DFT results

Ba3Lu4O9 in No. 146; r2SCAN; cell volume V (hexagonal axes, 48 atoms) 775.2 Å³; volume per atom 16.15 Å³
HfIn5Rh in No. 123; r2SCAN; conventional cell volume 151.0 Å³; number of formula units Z 1; volume per atom 21.57 Å³
Ir3Mn in No. 221; PBEsol; volume of the unit cell 53.80 Å³; number of atoms in the cell 4
HfP4V6 in No. 187; MACE-MPA-0 (machine-learned potential); conventional cell volume 148.3 Å³; number of atoms in the cell 11
FeSSb in No. 31; PET-OMat-S (machine-learned potential); unit cell volume (Z = 2) 103.0 Å³; volume per atom 17.16 Å³
As2BaS4 in No. 14; r²SCAN+rVV10; cell volume V (56 atoms) 1390 Å³
BRu3Ta in No. 221; PBE; cell volume 67.20 Å³; number of atoms in the cell 5; volume per atom 13.44 Å³
In2Pt2Sc in No. 164; r²SCAN+rVV10; volume of the conventional unit cell (5 atoms) 98.90 Å³; volume per atom 19.78 Å³
In2Mg3O12Si3 in No. 14; r2SCAN; unit cell volume 919.2 Å³; number of atoms in the cell 80
tetragonal PbTiO3 in P4mm; r²SCAN+rVV10 (remark: doubtful: it relaxed to a cell whose proportions differ from the given one's by over 8%); conventional cell volume 63.28 Å³; number of formula units Z 1
ScTe5Y4 in No. 139; r²SCAN+rVV10; volume of the unit cell 564.2 Å³; number of formula units Z 2
FeB-type hafnium monosilicide in No. 62; r2SCAN; conventional cell volume 135.1 Å³; number of formula units Z 4
CuSr2 in No. 140; r2SCAN; unit-cell volume 426.6 Å³; number of atoms in the cell 12
Si7Sn in No. 121; SevenNet-0 (machine-learned potential); unit cell volume 348.2 Å³; number of formula units Z 2; volume per atom 21.76 Å³
Mg2O6TiZr in No. 107; r2SCAN; unit cell volume 269.3 Å³; number of formula units Z 2; volume per atom 13.47 Å³
HfInPd2 in No. 123; HSEsol+SOC; cell volume V 70.45 Å³; number of formula units Z 1; volume per atom 17.61 Å³
Nb4Ru8TaTi3 in No. 99; PBE; cell volume V (Z = 1) 247.1 Å³
NbRhNi2 in Pmmn; r2SCAN; unit cell volume (Z = 2) 103.1 Å³
Al2SnTe in No. 122; HSEsol; conventional cell volume 473.6 Å³; number of formula units Z 4; volume per atom 29.60 Å³
AgBiSr in No. 109; r2SCAN; cell volume V (12 atoms) 378.6 Å³
AgGa8Li7Te16 in No. 81; r2SCAN; unit cell volume 964.2 Å³; number of atoms in the cell 32
orthorhombic SrPbO3 in Pnma; r2SCAN; unit cell volume (20 atoms) 295.8 Å³
AlN4Sc2Y in No. 119; PET-OMAD-S (machine-learned potential); unit-cell volume (16 atoms) 183.2 Å³
NiV2 in No. 69; PBEsol; volume of the conventional unit cell (12 atoms) 143.2 Å³